Computed values

We ran r²SCAN+U on chromium(II) oxide (Cccm, no. 66) and found that its elastic stiffness C44 is 34.4 GPa, its elastic stiffness C55 is 17.8 GPa and its elastic stiffness C66 is 94.0 GPa.